DFT results

Cs2Li3FeO4 (Ibam); r2SCAN+U; hole mass (along b) 20 m_e; hole mass (along a) 27 m_e; hole mass (along c) 43 m_e
CaCu3Co4O12 (Im-3); r2SCAN+U; rms displacement along one axis at 0 K (Ca) 0.047 Å; rms displacement along one axis at 0 K (Cu) 0.035 Å; rms displacement along one axis at 0 K (Co) 0.033 Å; rms displacement along one axis at 0 K (O) 0.052 Å
BeCdSi2P4 (I-4), arsenic replacing silicon, 2d site at (0, 0.5, 0.75); r2SCAN with HSE06 band edges; zero phonon line (hole capture at charge 0) 1.56 eV; relaxation energy (hole capture at charge 0) 0.22 eV; mean phonon energy (hole capture at charge 0) 38 meV; lower bound on the Huang Rhys factor (hole capture at charge 0) 5.8; classical barrier to nonradiative capture (hole capture at charge 0) 2.04 eV; emission peak if radiative (hole capture at charge 0) 1.34 eV
LaPd7Zn5 (Imm2); r2SCAN; colour CIELAB (L*) 79; colour CIELAB (a*) 0.00; colour CIELAB (b*) 3; colour CIELAB (C*) 3
BaZnOTe (P63mc), for T = 300 K; r2SCAN+rVV10; frequency below which heat is carried in 100 nm grains (50%) 53 cm-1; frequency below which heat is carried in 100 nm grains (90%) 117 cm-1
LiLa2Ir4Ge3 (P-4m2); r2SCAN; mean interband ε2 from 800 to 2500 nm 26
CoNiAg (Imm2), on the lattice of CoNiCu; r2SCAN; lowest optical phonon at the zone centre (negative if imaginary) 175.2 cm⁻¹
C10H10Cl4MnN2 (C2/c); r2SCAN+rVV10; vibrational free energy (50 K) 192 meV/atom; vibrational free energy (100 K) 190 meV/atom; vibrational free energy (200 K) 183 meV/atom; vibrational free energy (298 K) 171 meV/atom; vibrational free energy (600 K) 114 meV/atom; vibrational free energy (1000 K) 0.0 meV/atom
NaInTe2 (R-3m); PBEsol+D3(BJ); formation energy -0.5 eV/atom
Cu2Mn(PO4)2 (P1); HSE06; calculated least direct gap 2.79 eV
GdBiO3 (Cm); HSE06; electronic permittivity 4.12; refractive index 2.03; birefringence 0.057; reflectance below the gap 0.115; electronic polarisability 10.5 Å³ per formula unit
Cu2CrS4 (P-42m); HSE06 (remark: doubtful: it includes the strain energy of another functional's geometry); formation energy -0.3 eV/atom